First-principles data

cubic AgS2 (Pa-3, no. 205)
functional: linear response in PBEsol
electron-phonon coupling strength: 0.63

cubic Al7Os9 (Pm-3m, no. 221)
functional: r2SCAN meta-GGA
ρ: 14.49 g cm⁻³
formation energy ΔEcp relative to the most competing phases: 72 meV per atom
atomization energy per atom: 6.48 eV/atom
DOS at EF: 0.52 per eV per atom

triclinic Mo2NaO4 (P-1, no. 2)
functional: r2SCAN+U
ρ: 4.89 g cm⁻³
formation energy ΔEcp relative to the most competing phases: 91 meV per atom

tetragonal ytterbium dichloride (P42/mnm, no. 136)
functional: r2SCAN meta-GGA
ρ: 4.75 g cm⁻³
formation energy ΔEcp relative to the most competing phases: 6 meV per atom
atomization energy per atom: 4.15 eV/atom
observed: YbCl2 (SrI2 type, Pbca): density = 5.303 g/cm³ (298 K, X-ray diffraction)